Simulation summary

We ran r2SCAN+rVV10 on GaSe2 (P-1) and found that its density is 4.92 g/cc, its ΔE vs. competing phases is 89 meV/atom and its cohesive energy per atom is 3.30 eV/atom.
When fcc Ni(110) grown on cubic CsCl(110), lattice match 2 is calculated with r2SCAN+rVV10, the shortest interfacial contact distance is 2.48 Å and the interfacial dipole is 2.21 eV.
When potassium actinium neptunium sulfide (K4Ac3NpS8) (R-3m, rhombohedral) is calculated with r2SCAN+rVV10, the magnetic moment per atom is 0.2 μB per atom.
We ran DFT-LDA on Ge4S3Te (Amm2) (remark: doubtful: it relaxed to a cell whose proportions differ from the given one's by over 8%) and found that its calculated band gap is 0.0 eV.